Calculated properties

| Formula | Symmetry | Method | Result |
|---|---|---|---|
| tetragonal Cl1 Lu1 O1 | P4/nmm | r2SCAN meta-GGA | unit cell volume 104.0 Å³; number of atoms in the cell 6; volume per atom 17.34 Å³ |
| rhombohedral Nb1 S1 Se1 | R3m | SCAN+rVV10 | conventional cell volume (hexagonal axes, 18 atoms) 377.0 Å³ |
| Ga3AlP4 | P3m1 | GGA-PBEsol | conventional cell volume (8 atoms) 161.5 Å³ |
| Sc2Al | I4/mmm | GGA-PBEsol | unit cell volume 123.6 Å³; number of atoms in the cell 6 |
| trigonal Al3 As1 P2 | P3m1 | AM05 | unit cell volume 127.9 Å³; number of atoms in the cell 6 |
| tetragonal Au2 Si2 U1 | P4/nmm | r2SCAN meta-GGA | conventional cell volume 190.2 Å³; number of atoms in the cell 10 |
| orthorhombic As1 Ge1 Ru2 | Pmc2₁ | r2SCAN meta-GGA | conventional cell volume (8 atoms) 118.6 Å³ |
| triclinic Ca2 Cl2 O10 Pt1 Te4 | P-1 | r2SCAN meta-GGA | unit-cell volume 327.0 Å³; number of atoms in the cell 19 |
| monoclinic O7 Sb2 Zn2 | C2/m | GGA-PBEsol | volume of the conventional unit cell 315.6 Å³; number of atoms in the cell 22; volume per atom 14.35 Å³ |
| Be2Ge2PSbAs2 | C2 | r2SCAN+rVV10 | volume of the unit cell (16 atoms) 325.6 Å³ |
| triclinic C₂H₉P₂O₆N | P-1 | r2SCAN+rVV10 | unit-cell volume (Z = 2) 347.6 Å³ |
| trigonal Cd2 Pb2 Se1 Te3 | P3m1 | r2SCAN meta-GGA | cell volume 312.2 Å³; number of formula units Z 1 |
| tetragonal Br2 Cu1 | P4/mmm | GFN1-xTB (tight binding) | cell volume V (3 atoms) 87.09 Å³; volume per atom 29.03 Å³ |
| rhombohedral Bi1 Ge1 Te3 | R-3 | HSE06 hybrid DFT | cell volume V (hexagonal axes, 30 atoms) 1095 Å³ |
| tetragonal Cl1 Mn1 O3 Sr2 | P4/nmm | r2SCAN meta-GGA | cell volume 219.8 Å³; number of atoms in the cell 14 |
| WCo2Pt | I-4m2 | r2SCAN meta-GGA | volume of the unit cell (8 atoms) 104.1 Å³ |
| tetragonal Hf1 Ta2 | I4/mmm | r2SCAN meta-GGA | conventional cell volume 116.8 Å³; number of atoms in the cell 6; volume per atom 19.46 Å³ |
| cubic Bi7 Si1 | Pm-3m | r2SCAN meta-GGA | volume of the conventional unit cell (8 atoms) 260.1 Å³ |
| trigonal Al2 Si2 Sr1 | P-3m1 | r2SCAN meta-GGA | conventional cell volume 112.8 Å³; number of atoms in the cell 5; volume per atom 22.57 Å³ |
| hexagonal Ca1 Te1 | P6₃/mmc | r2SCAN meta-GGA | unit cell volume 131.2 Å³; number of formula units Z 2; volume per atom 32.80 Å³ |
| triclinic Nb1 Se7 Ta1 Te1 | P1 | GGA-PBEsol | unit cell volume 228.4 Å³; number of atoms in the cell 10; volume per atom 22.84 Å³ |
| triclinic C₈H₁₀N₂OS | P-1 | r2SCAN+rVV10 | unit cell volume 419.3 Å³; number of formula units Z 2 |
| In3GaN2As2 | Cmm2 | MACE-MPA-0 (machine-learned potential) | volume of the unit cell (16 atoms) 326.2 Å³; volume per atom 20.39 Å³ |
| Ti4TaCo3 | P4/mmm | HSE06 hybrid DFT | unit cell volume 111.6 Å³; number of formula units Z 1 |
| rhombohedral Pb1 Te2 Zn1 | R-3m | PBE+SOC | conventional cell volume (hexagonal axes) 357.3 Å³; number of atoms in the cell 12 |
| Sc6W3Sn2C6 | P-31m | r2SCAN meta-GGA | unit cell volume 260.4 Å³; number of formula units Z 1; volume per atom 15.32 Å³ |
| tetragonal Si1 Zr2 | I4/mcm | AM05 | volume of the unit cell 225.9 Å³; number of formula units Z 4; volume per atom 18.83 Å³ |
| rutile-type IrO₂ | - | GAM | cell volume V (6 atoms) 65.93 Å³; volume per atom 10.99 Å³ |
| tetragonal Al1 Au1 Se2 | P-4m2 | r2SCAN+rVV10 | unit cell volume (4 atoms) 90.85 Å³; volume per atom 22.71 Å³ |
| monoclinic Br5 Sb1 Sr4 | C2/m | r2SCAN+D3(BJ)-ATM | unit-cell volume 748.3 Å³; number of formula units Z 2; volume per atom 37.42 Å³ |
| monoclinic Ge3 S3 Sb2 Te3 | Cm | r2SCAN meta-GGA | volume of the unit cell (22 atoms) 625.9 Å³ |
| rhombohedral As1 Ga1 Ge1 Te1 | R3m | r2SCAN+rVV10 | cell volume V (hexagonal axes, Z = 3) 322.4 Å³ |